First-principles data

Formula & Space group & Functional & Remark & Result \\
\hline
VGe2 & P6222 & r²SCAN & - & mean V spin moment together with the spin it induces in its surroundings 0.39 μB \\
MoCoRu2 & P4/mmm & r²SCAN & The state that began with all its spins parallel has moments of quite other sizes, and lies 10 meV per spin above this order in r2SCAN, which is far less than in the model. So its spins don't follow the model, and none of these values can be relied on & mean Co spin moment together with the spin it induces in its surroundings 0.73 μB \\
Na5Co3F12 & P-62m & r²SCAN & - & mean Co spin moment together with the spin it induces in its surroundings 3.33 μB \\
MoWMg$_2$O$_6$ & #14 & r2SCAN+U & - & mean W spin moment together with the spin it induces in its surroundings 1 μB; mean Mo spin moment together with the spin it induces in its surroundings 3 μB \\
NbMn4Zn & F-43m & r²SCAN & - & mean Mn spin moment together with the spin it induces in its surroundings 2.14 μB \\
NiCo$_2$MgC & #123 & r²SCAN & With all its spins parallel, the crystal lies 27 meV per spin above this order in r2SCAN, which is far more than in the model. So its spins don't follow the model, and none of these values can be relied on & mean Co spin moment together with the spin it induces in its surroundings 1.49 μB \\
HfMnMgS$_4$ & #74 & r²SCAN & - & mean Mn spin moment together with the spin it induces in its surroundings 5 μB \\
ReHoBa$_2$O$_6$ & #225 & r²SCAN & With all its spins parallel, the crystal lies 7.6 meV per spin above this order in r2SCAN, which is far more than in the model. So its spins don't follow the model, and none of these values can be relied on & mean Re spin moment together with the spin it induces in its surroundings 1.86 μB \\
VNb$_3$Ra$_4$O$_{12}$ & #229 & r²SCAN & - & mean V spin moment together with the spin it induces in its surroundings 2 μB \\
EuBi2 & Cmcm & r2SCAN+U & - & mean Eu spin moment together with the spin it induces in its surroundings 7.03 μB \\
gadolinium disulfide (GdS$_2$) & #14 & r²SCAN & - & mean Gd spin moment together with the spin it induces in its surroundings 7 μB \\
Ag$_2$LiF$_4$ & #70 & r²SCAN & - & mean Ag spin moment together with the spin it induces in its surroundings 0.50 μB \\
LaMnN3 & P-1 & r²SCAN & - & mean Mn spin moment together with the spin it induces in its surroundings 2.51 μB \\
LaCu3Mn4O12 & Im-3 & r²SCAN & - & mean Mn spin moment together with the spin it induces in its surroundings 2.49 μB \\
Ni$_2$Y$_7$Se$_2$ & #44 & r²SCAN & - & mean Ni spin moment together with the spin it induces in its surroundings 0.05 μB \\
NiIn(BO$_3$)$_2$ & P$\bar{1}$ & r2SCAN+U & - & mean Ni spin moment together with the spin it induces in its surroundings 1 μB \\
FeTlS$_2$ & #12 & r²SCAN & - & mean Fe spin moment together with the spin it induces in its surroundings 3.98 μB \\